First-principles data

COSc6Sn2 (Fm-3m, no. 225) by r2SCAN → states at the Fermi level per eV per atom of its element (Sc 3d) 0.73, states at the Fermi level per eV per atom of its element (Sn 5s) 0.009, states at the Fermi level per eV per atom of its element (Sn 5p) 0.12, states at the Fermi level per eV per atom of its element (C 2p) 0.018, states at the Fermi level per eV per atom of its element (O 2p) 0.052
In3Y4Zn (P4/mmm, no. 123) by r2SCAN → states at the Fermi level per eV per atom of its element (Y 4d) 0.77, states at the Fermi level per eV per atom of its element (Zn 3d) 0.014, states at the Fermi level per eV per atom of its element (In 5s) 0.031, states at the Fermi level per eV per atom of its element (In 5p) 0.16
AgIrZn4 (C2/m, no. 12) by r2SCAN → states at the Fermi level per eV per atom of its element (Ir 5d) 0.43, states at the Fermi level per eV per atom of its element (Ag 4d) 0.032, states at the Fermi level per eV per atom of its element (Zn 3d) 0.009
CrFeNi2 (P4/mmm) by r2SCAN → states at the Fermi level per eV per atom of its element (Cr 3d) 0.63, states at the Fermi level per eV per atom of its element (Fe 3d) 0.52, states at the Fermi level per eV per atom of its element (Ni 3d) 0.42
BaRh5Sb3 (Cmcm, no. 63) by r2SCAN → states at the Fermi level per eV per atom of its element (Ba 5d) 0.24, states at the Fermi level per eV per atom of its element (Rh 4d) 0.59, states at the Fermi level per eV per atom of its element (Sb 5s) 0.024, states at the Fermi level per eV per atom of its element (Sb 5p) 0.29
Sr2PtAg (P21/m) by r2SCAN → states at the Fermi level per eV per atom of its element (Sr 4d) 0.37, states at the Fermi level per eV per atom of its element (Pt 5d) 0.10, states at the Fermi level per eV per atom of its element (Ag 4d) 0.020
TaVRu (P4/nmm) by r2SCAN → states at the Fermi level per eV per atom of its element (Ta 5d) 0.28, states at the Fermi level per eV per atom of its element (V 3d) 0.90, states at the Fermi level per eV per atom of its element (Ru 4d) 0.35
Ti2Cu2Zn (I4/mmm) by r2SCAN → states at the Fermi level per eV per atom of its element (Ti 3d) 0.52, states at the Fermi level per eV per atom of its element (Cu 3d) 0.069, states at the Fermi level per eV per atom of its element (Zn 3d) 0.006
IrMn4Mo (F-43m, no. 216) by r2SCAN → states at the Fermi level per eV per atom of its element (Mo 4d) 0.77, states at the Fermi level per eV per atom of its element (Mn 3d) 0.69, states at the Fermi level per eV per atom of its element (Ir 5d) 0.61
C3LaScW2 (Cm, no. 8) by r2SCAN → states at the Fermi level per eV per atom of its element (La 5d) 0.23, states at the Fermi level per eV per atom of its element (La 4f) 0.041, states at the Fermi level per eV per atom of its element (Sc 3d) 0.22, states at the Fermi level per eV per atom of its element (W 5d) 0.30, states at the Fermi level per eV per atom of its element (C 2p) 0.068
AuNiY (C2/m, no. 12) by r2SCAN → states at the Fermi level per eV per atom of its element (Y 4d) 0.78, states at the Fermi level per eV per atom of its element (Ni 3d) 0.68, states at the Fermi level per eV per atom of its element (Au 5d) 0.069
Au2CuMg (P4/mmm, no. 123) by r2SCAN → states at the Fermi level per eV per atom of its element (Cu 3d) 0.11, states at the Fermi level per eV per atom of its element (Au 5d) 0.074
AuIn3Mg3Rh2 (P-62m, no. 189) by r2SCAN → states at the Fermi level per eV per atom of its element (Rh 4d) 0.69, states at the Fermi level per eV per atom of its element (Au 5d) 0.048, states at the Fermi level per eV per atom of its element (In 5s) 0.076, states at the Fermi level per eV per atom of its element (In 5p) 0.49
Ag2CrO2 (P-3m1, no. 164) by r2SCAN+U → states at the Fermi level per eV per atom of its element (Ag 4d) 0.051, states at the Fermi level per eV per atom of its element (Cr 3d) 0.61, states at the Fermi level per eV per atom of its element (O 2p) 0.24
Cs2Cd3ScF12 (R-3m) by r2SCAN → states at the Fermi level per eV per atom of its element (Cd 4d) 0.17, states at the Fermi level per eV per atom of its element (Sc 3d) 0.002, states at the Fermi level per eV per atom of its element (F 2p) 0.13
Mo3RhTa4 (Pmmm, no. 47) by r2SCAN → states at the Fermi level per eV per atom of its element (Ta 5d) 0.35, states at the Fermi level per eV per atom of its element (Mo 4d) 0.70, states at the Fermi level per eV per atom of its element (Rh 4d) 0.50